* SrZnOSe (P63mc): r2SCAN+rVV10 cell volume 162.8 Å³, number of atoms in the cell 8
* Zr3NbN4 (P4/mmm): PBEsol unit cell volume 91.74 Å³, number of formula units Z 1